Simulation summary

## In3AsP2 [Cc]
r2SCAN+rVV10 and r2SCAN results
largest longitudinal component of the piezoelectric stress tensor in any direction: 0.00 C/m2
longitudinal piezoelectric d constant maximised over direction: 0.1 pC/N
maximum shear piezoelectric coefficient d: 0.2 pC/N
magnitude of the piezoelectric charge constant under hydrostatic pressure: 0.0 pC/N
max. longitudinal piezo voltage constant g: 0.4 mV m/N
maximum thickness-mode electromechanical coupling coefficient k_t²: 0.0 %